rhombohedral Ni2CuAl4 (space group R3m, #160) by EAM (force field) (remark: doubtful: it relaxed to a cell whose proportions differ from the given one's by over 8%) => volume of the unit cell (hexagonal axes, Z = 3) 303.1 Å³
Y2TaNbO8 (space group P2) by DFT-PBE => volume of the unit cell (12 atoms) 150.2 Å³
tetragonal gallium orthovanadate (space group I-4, #82) by PBEsol+U => volume of the unit cell (12 atoms) 222.1 Å³
triclinic Ag2AlBO4 (space group P-1, #2) by DFT (r2SCAN) => volume of the unit cell 183.8 Å³, number of atoms in the cell 16
InZr2SiN5 (space group P2/c) by DFT (r2SCAN) => volume of the unit cell 445.3 Å³, number of formula units Z 4
cubic metallic silver (space group Fm-3m, #225) by DFT-PBEsol => volume of the unit cell (4 atoms) 66.63 Å³, volume per atom 16.66 Å³
FeSi (space group C2/m) by DFT (r2SCAN) => volume of the unit cell 195.8 Å³, number of formula units Z 8, volume per atom 12.24 Å³
tetragonal Pd5Mn2Sb (space group I4/mmm, #139) by DFT-PBEsol => volume of the unit cell (Z = 2) 238.0 Å³